Calculated properties

At the PBEsol level, GaIn5NAs5 (space group Cm) shows a cell volume V (24 atoms) of 593.2 Å³ and a volume per atom of 24.71 Å³.
According to PET-OMat-S (machine-learned potential), Co2Lu2Y2Mg3 (space group Pm) has a cell volume V of 209.4 Å³ and a number of atoms in the cell of 9.
At the PET-OMat-S (machine-learned potential) level, NiPt3GeSi3 (space group Pm) shows a cell volume V (Z = 1) of 119.7 Å³.
According to r2SCAN, CoZrSb (space group P-62m) has a cell volume V (Z = 3) of 161.5 Å³ and a volume per atom of 17.94 Å³.
According to OFR2, HfSe (space group P6_3/mmc) has a cell volume V (Z = 2) of 75.09 Å³.
According to SevenNet-l3i5 (machine-learned potential), K2Lu4TaNbO12 (space group Cm) has a cell volume V (40 atoms) of 548.5 Å³.
At the PET-OMAD-S (machine-learned potential) level, ordered KCl0.6Br0.4 (space group R-3m) shows a cell volume V (hexagonal axes, 30 atoms) of 966.9 Å³.
At the PBEsol level, TlScO2 (space group Ima2) shows a cell volume V of 281.6 Å³, a number of formula units Z of 4 and a volume per atom of 17.60 Å³.
At the PET-MAD-S 1.6+D3(BJ) (machine-learned potential) level, SrRa2SeS2 (space group C2/c) shows a cell volume V of 811.1 Å³, a number of atoms in the cell of 24 and a volume per atom of 33.80 Å³.
At the r2SCAN level, Mg3CaSi4O12 (space group C2) shows a cell volume V (Z = 2) of 433.2 Å³.
According to MACE-MPA-0 (machine-learned potential), LaCaAgTeO6 (space group F-43m) has a cell volume V (40 atoms) of 574.2 Å³ and a volume per atom of 14.35 Å³.
According to PBE+D3(BJ), TaMoS3Se (space group P3m1) has a cell volume V of 112.1 Å³ and a number of atoms in the cell of 6.